{"formula": "chalcopyrite Ga2SbAs", "xc": "a fit to the RPA's screening (on r²SCAN's bands)", "reciprocal screening length [Å⁻¹]": 1.18}
{"formula": "RaPo", "sg": "Fm-3m", "xc": "a fit to the RPA's screening (on r²SCAN's bands)", "reciprocal screening length [Å⁻¹]": 1.10}